Simulation summary

HfZrCo2As2 (P-4m2)
functional: PET-OMat-S (machine-learned potential)
elastic stiffness constant C44: 78.91 GPa
Poisson's ratio (Voigt–Reuss–Hill average): 0.262
longitudinal wave velocity of the polycrystalline aggregate: 5.298 km s⁻¹
transverse acoustic velocity v_T in polycrystalline form: 3.009 km s⁻¹
elastic-constant Debye temperature T_D: 391.7 K